Compound & Space group & System & Theory & Result \\
\hline
NbP(001) on top of Nb(100) & - & - & r²SCAN+rVV10 & shortest distance across 2.70 Å \\
ZnIn$_2$SnP$_4$ & I-42m, No. 121 & - & DFT-HSE06 & computed band gap 1.5 eV \\
La3NiAl5 & P-62m & - & DFT-r2SCAN & electrons per atom (filled shells, La 5d) 2.4; band centre from the Fermi level (filled shells, La 5d) -1.88 eV; electrons per atom (filled shells, La 4f) 0.1; band centre from the Fermi level (filled shells, La 4f) -1.40 eV; electrons per atom (filled shells, Ni 3d) 8.8; band centre from the Fermi level (filled shells, Ni 3d) -1.84 eV \\
stannite-type Cu$_2$MnSnS$_4$ & - & Cu 2p photoelectron line, reference: copper, in space group 225 & DFT-r2SCAN & binding energy from the valence band top 932.18 eV; binding energy shift -0.52 eV; initial state part of the shift -1.35 eV; screening part of the shift 0.83 eV \\
Cs$_2$CdCrS$_4$ & Fddd, No. 70 & - & r²SCAN+rVV10 & distance to the next valence band of its spin 0.00 eV \\
NaTl$_2$TiF$_6$ & I4/mmm, No. 139 & - & DFT-HSE06 & sizes of the largest moments within atomic spheres (Ti) 0.71 μB \\
LaCo$_2$GeP & I4mm, No. 107 & - & DFT-r2SCAN & formation energy -0.8 eV/atom \\
AgAlSiTe4 & I-4 & - & G₀W₀@r²SCAN (with r²SCAN's spin-orbit coupling added) & computed least direct gap by G0W0 with spin-orbit coupling 2.46 eV; computed excess of the least direct gap over the band gap by G0W0 with spin-orbit coupling 0.61 eV \\
BaIrPtO6 & P312 & +1% biaxial strain in the (0001) plane, other dimensions held & DFT-PBEsol & density of states within about 0.2 eV of the Fermi level 0.718 states/eV per atom; spin polarisation near the Fermi level 9.18 %; largest spin moment on one atom 0.684 μB \\
tetragonal HfO$_2$(101) on top of Tm$_2$O$_2$S(0001) & - & - & r²SCAN+rVV10 & work of separation 2.85 J/m²; shortest distance across 2.10 Å; interface dipole 0.948 eV \\
SrAg5Ga & I-4m2 & - & DFT-r2SCAN & formation energy -0.2 eV/atom \\
L10 FePd & - & - & DFT-r2SCAN & states at the Fermi level 0.61 per eV per atom \\